[PET-MAD, by classical dynamics at 300 K] nickel palladium telluride NiPdTe [Pnma, no. 62], temperature: 800: linear thermal expansivity at 300 K by molecular dynamics using a universal machine-learned force field = 18.7 ppm/°C